non-crystalline C0.58H0.42 (density 1.944 g/cm³)
functional: r²SCAN+rVV10
remark: a learned potential made the glass; the glass is under strong stress; this method failed its lab check; its conductivities tend to be low
κ_AF at 300 K: 1.12 W m⁻¹ K⁻¹
thermal diffusivity D at T = 300 K: 0.587 mm²/s

lithium niobate-type MgTiO3, temperature: 600 K
functional: r2SCAN
ω at 50% κ_ph accumulation: 119 cm⁻¹
ω at 90% κ_ph accumulation: 300 cm⁻¹